Simulation summary

crystal, space group, functional, ΔEf [eV atom⁻¹]
GePt₇, Fm3̄m, DFT (r2SCAN), -0.12